DFT results

Within r2SCAN+rVV10, MgNi2Bi [P3, no. 143] (spin-restricted) is found to have a formation energy of -0.10 eV per atom. Within PBEsol, Mg2LaNbO6 [I4/m, no. 87] is found to have a formation energy of -2.45 eV per atom. GaSb2BP4 [Pm, no. 6] was studied in LAK (remark: doubtful: it includes the strain energy of another functional's geometry), where its formation energy equals -0.07 eV per atom. TaNiGe [Pnma, no. 62] was studied in r2SCAN, where its formation energy equals -0.45 eV per atom. PdPt3Zn4 [P4/mmm, no. 123] was studied in PET-OMAD-S (machine-learned potential), where its formation energy equals -0.58 eV per atom. Within r2SCAN, BaLaCuS3 [Cmcm] is found to have a formation energy of -2.00 eV per atom. La5Sn2As [I4/mcm] was studied in r2SCAN, where its formation energy equals -0.89 eV per atom. BaCuSeF [P4/nmm] was studied in r2SCAN, where its formation energy equals -2.25 eV per atom.